DFT results

Sc$_{6}$Fe$_{2}$Rh (Immm, orthorhombic) was studied in DFT (r2SCAN), where its unit cell volume (Z = 4) equals 699.8 Å³ and its volume per atom equals 19.44 Å³. HfNb$_{2}$N (P4/nmm, tetragonal) was studied in DFT (r2SCAN), where its unit cell volume (8 atoms) equals 120.7 Å³. Hf$_{3}$Ti$_{2}$N$_{5}$ (R-3m, rhombohedral) was studied in MACE-MPA-0 (machine-learned potential), where its unit cell volume (hexagonal axes) equals 326.6 Å³ and its number of formula units Z equals 3. Within DFT (PBEsol), Ta$_{4}$MoSi$_{3}$ (I4/mcm, tetragonal) is found to have a unit cell volume of 487.8 Å³, a number of formula units Z of 4 and a volume per atom of 15.24 Å³. RuPt$_{3}$ (P4/mmm, tetragonal) was studied in DFT (PBEsol), where its unit cell volume (Z = 1) equals 58.36 Å³. Within DFT (r2SCAN), La$_{3}$Pd$_{4}$Ge$_{4}$ (Immm, orthorhombic) is found to have a unit cell volume (Z = 2) of 470.6 Å³. Within DFT (PBEsol), Pb3SnS4 (Cmmm) is found to have a unit cell volume of 402.9 Å³ and a number of formula units Z of 2. Within GFN1-xTB (tight binding), W$_{2}$S$_{3}$Se (Cm, monoclinic) is found to have a unit cell volume of 207.1 Å³, a number of formula units Z of 2 and a volume per atom of 17.26 Å³. Y$_{2}$ScAg$_{3}$O$_{6}$ (C2/m, monoclinic) was studied in DFT (r2SCAN), where its unit cell volume (24 atoms) equals 373.0 Å³ and its volume per atom equals 15.54 Å³. Rb$_{3}$InI$_{4}$ (Cmmm, orthorhombic) was studied in PET-OMat-S (machine-learned potential), where its unit cell volume (16 atoms) equals 805.1 Å³. Within DFT (r2SCAN), Ir$_{2}$Rh$_{3}$Pt$_{2}$ (C2/m, monoclinic) is found to have a unit cell volume of 200.0 Å³ and a number of atoms in the cell of 14. Within DFT (r2SCAN), Hg$_{4}$SeS$_{3}$ (Amm2, orthorhombic) is found to have a unit cell volume of 452.1 Å³, a number of formula units Z of 2 and a volume per atom of 28.26 Å³.